DFT results

[DFT (r2SCAN)] UPdCaSe3 (P2_1/m, #11): size of the spin moment per uranium atom with spin-orbit interaction included = 2.08 Bohr magnetons, net spin magnetisation including spin-orbit coupling = 2.20 μB per formula unit
[r2SCAN+U] Mn2SnF6 (C2/m): size of the spin moment per manganese atom with spin-orbit interaction included = 4.21 Bohr magnetons
[r2SCAN+U+rVV10] Ag3WCl8 (C222): size of the spin moment per tungsten atom with spin-orbit interaction included = 0.62 Bohr magnetons, net spin magnetisation including spin-orbit coupling = 0.97 μB per formula unit
[r2SCAN+U] VTa2Zn2O8 (C2/c, #15): size of the spin moment per vanadium atom with spin-orbit interaction included = 2.19 Bohr magnetons
[DFT (r2SCAN)] CrZnTeO6 (P-31c, #163): size of the spin moment per chromium atom with spin-orbit interaction included = 1.67 Bohr magnetons, net spin magnetisation including spin-orbit coupling = 2.00 μB per formula unit
[DFT (r2SCAN)] Gd5O4(TeO3)2I3 (C2/m): size of the spin moment per gadolinium atom with spin-orbit interaction included = 6.82 Bohr magnetons
[DFT (r2SCAN)] plutonium disilicide (P6/mmm, #191): size of the spin moment per plutonium atom with spin-orbit interaction included = 4.70 Bohr magnetons
[r2SCAN+rVV10] K3TlPu2S6 (C2/m): size of the spin moment per plutonium atom with spin-orbit interaction included = 3.87 Bohr magnetons, net spin magnetisation including spin-orbit coupling = 7.73 μB per formula unit
[DFT (r2SCAN)] Ni2PdPt2 (C2/m): size of the spin moment per nickel atom with spin-orbit interaction included = 0.97 Bohr magnetons, size of the spin moment per palladium atom with spin-orbit interaction included = 0.28 Bohr magnetons, size of the spin moment per platinum atom with spin-orbit interaction included = 0.36 Bohr magnetons, net spin magnetisation including spin-orbit coupling = 2.75 μB per formula unit
[r2SCAN+U] RaNp2F11 (Ibam): size of the spin moment per neptunium atom with spin-orbit interaction included = 2.04 Bohr magnetons, net spin magnetisation including spin-orbit coupling = 4.73 μB per formula unit
[r2SCAN+U] double perovskite UMnSr2O6: size of the spin moment per manganese atom with spin-orbit interaction included = 4.20 Bohr magnetons, size of the spin moment per uranium atom with spin-orbit interaction included = 0.17 Bohr magnetons, net spin magnetisation including spin-orbit coupling = 4.98 μB per formula unit
[DFT (r2SCAN)] Sn5Ce3 (Cmcm, #63): size of the spin moment per cerium atom with spin-orbit interaction included = 1.01 Bohr magnetons, net spin magnetisation including spin-orbit coupling = 3.39 μB per formula unit
[r2SCAN+U+rVV10] TiPuRbCl6 (C2/c, #15): size of the spin moment per plutonium atom with spin-orbit interaction included = 4.61 Bohr magnetons, size of the spin moment per titanium atom with spin-orbit interaction included = 1.51 Bohr magnetons, net spin magnetisation including spin-orbit coupling = 6.85 μB per formula unit
[DFT (r2SCAN)] NiK2IO6 (C2/m, #12): size of the spin moment per nickel atom with spin-orbit interaction included = 0.81 Bohr magnetons
[r2SCAN+rVV10] NpCs3Se4 (Cmmm, #65): size of the spin moment per neptunium atom with spin-orbit interaction included = 2.38 Bohr magnetons
[r2SCAN+rVV10] PuK2Br6 (C2/m, #12): size of the spin moment per plutonium atom with spin-orbit interaction included = 3.81 Bohr magnetons, net spin magnetisation including spin-orbit coupling = 3.87 μB per formula unit
[DFT (r2SCAN)] AuRh5Fe4 (P4/mmm, #123): size of the spin moment per iron atom with spin-orbit interaction included = 3.43 Bohr magnetons, net spin magnetisation including spin-orbit coupling = 18.54 μB per formula unit
[r2SCAN+rVV10] NpInBa2S6 (P2_1/c, #14): size of the spin moment per neptunium atom with spin-orbit interaction included = 2.13 Bohr magnetons, net spin magnetisation including spin-orbit coupling = 1.89 μB per formula unit
[r2SCAN+rVV10] U2H2BrCl3 (P3m1): size of the spin moment per uranium atom with spin-orbit interaction included = 2.17 Bohr magnetons
[DFT (r2SCAN)] MnHf4Sb2 (I4/mcm, #140): size of the spin moment per hafnium atom with spin-orbit interaction included = 0.16 Bohr magnetons, size of the spin moment per manganese atom with spin-orbit interaction included = 2.11 Bohr magnetons
[r2SCAN+U+rVV10] CrRb2I2Cl2 (Cmce, #64): size of the spin moment per chromium atom with spin-orbit interaction included = 3.50 Bohr magnetons, net spin magnetisation including spin-orbit coupling = 4.00 μB per formula unit
[r2SCAN+rVV10] UPaSrS6 (P-31c, #163): size of the spin moment per uranium atom with spin-orbit interaction included = 1.06 Bohr magnetons, net spin magnetisation including spin-orbit coupling = 0.92 μB per formula unit
[r2SCAN+rVV10] Pa3LiNa4Se8 (R-3m, #166): size of the spin moment per protactinium atom with spin-orbit interaction included = 1.01 Bohr magnetons, net spin magnetisation including spin-orbit coupling = 3.78 μB per formula unit
[DFT (r2SCAN)] IrY6O12 (R-3, #148): size of the spin moment per iridium atom with spin-orbit interaction included = 1.15 Bohr magnetons